DFT results

ThAg$_2$Cd (Fm$\bar{3}$m) | r²SCAN | formation energy from the elements: -0.2 eV atom⁻¹